Calculations on VCrMnIr (space group F-43m) with r²SCAN yield an absorption cross section per unit volume of a small sphere in water from 400 to 700 nm of 8.3 μm²/μm³ and an absorption cross section per unit volume of a small sphere in water from 700 to 1350 nm of 3.2 μm²/μm³.